Simulation summary

orthorhombic Ni$_2$ZnP (space group #62) / DFT-r2SCAN / G-modulus: 63.0 GPa / Young's modulus E: 167 GPa / negative ratio of transverse to axial strain: 0.33 / mass density: 7.44 g/cm3 / hydrostatic bulk modulus: 158 GPa / Ranganathan–Ostoja-Starzewski anisotropy index: 1.1
orthorhombic BaAu$_2$P$_4$ (space group #70) / HSE06 with spin–orbit coupling / intrinsic Seebeck coefficient along the a axis at 600 K: 392 μV K⁻¹ / intrinsic Seebeck coefficient along the a axis at 900 K: 304 μV K⁻¹ / Seebeck coefficient S$_b$ of the undoped material at 600 K: 168 μV K⁻¹ / Seebeck coefficient S$_b$ of the undoped material at 900 K: 134 μV K⁻¹ / undoped c-axis Seebeck coefficient at 600 K: -835 μV K⁻¹ / undoped c-axis Seebeck coefficient at 900 K: -615 μV K⁻¹